Computed values

r2SCAN+rVV10 run on Pm3̄m LaPd₃ (110)/Pnma SrY₂O₄ (001) finished: closest atomic contact across the interface = 2.25 Å, interface dipole potential step ΔV = 1.17 eV
r2SCAN+rVV10 run on 6H SiC (101̄0)/R3̄m LaCuO₂ (011̄2) finished: closest atomic contact across the interface = 1.65 Å
r2SCAN+rVV10 run on Pn3̄m Cu₂O (110)/Fm3̄m KCl (110) finished: closest atomic contact across the interface = 2.15 Å, interface dipole potential step ΔV = 1.67 eV
r2SCAN+rVV10 run on Pn-3m SiC2N4(111) on P63/mmc MoTe2(0001) finished: closest atomic contact across the interface = 2.67 Å
r2SCAN+rVV10 run on P-3m1 SrMg2Sb2(0001) on Pn-3m SiC2N4(111) finished: closest atomic contact across the interface = 2.13 Å
r2SCAN+rVV10 run on Fm3̄m Pd (100)/I4₁md NbAs (001) finished: closest atomic contact across the interface = 2.42 Å
r2SCAN+rVV10 run on Fm3̄m K₂Te (110)/P3₂21 SiO₂ (011̄1), fit 3 finished: closest atomic contact across the interface = 2.45 Å
r2SCAN+rVV10 run on Pnma MoGe2(101) on Pmc21 AlInN2(010) [wurtzite (10-10)] finished: closest atomic contact across the interface = 1.88 Å, interface dipole potential step ΔV = 0.467 eV
r2SCAN+rVV10 run on Cmc2₁ SrBi₂Ta₂O₉ (100)/Fd3̄m C (100) finished: closest atomic contact across the interface = 1.23 Å
r2SCAN+rVV10 run on Cmcm Pd₃Te₂ (010)/R3̄m LiPb (112̄0), fit 3 finished: closest atomic contact across the interface = 2.57 Å, work function difference (Pd₃Te₂ minus LiPb) = 0.940 eV
r2SCAN+rVV10 run on P6₃/mmc CrSb (101̄0)/Pnma BaCu₂Se₂ (100) finished: closest atomic contact across the interface = 2.56 Å, interface dipole potential step ΔV = 0.580 eV
r2SCAN+rVV10 run on Fm3̄m ScSe (100)/Pnma La₂TiO₅ (100) finished: closest atomic contact across the interface = 1.96 Å, interface dipole potential step ΔV = 1.19 eV